Simulation summary

According to HSE12, GeTiO4 (Cc) has a unit cell volume (24 atoms) of 514.6 Å³.

According to DFT-PBEsol, cubic SnBaO3 has a unit cell volume of 73.53 Å³ and a number of atoms in the cell of 5.

According to MACE-MPA-0 (machine-learned potential), FeCaOS (Cmc2_1) (remark: doubtful: it relaxed to a cell whose proportions differ from the given one's by over 8%) has a unit cell volume of 291.5 Å³, a number of formula units Z of 4 and a volume per atom of 18.22 Å³.

At the DFT (LDA) level, TiGe (F-43m) shows a unit cell volume of 184.8 Å³ and a number of atoms in the cell of 8.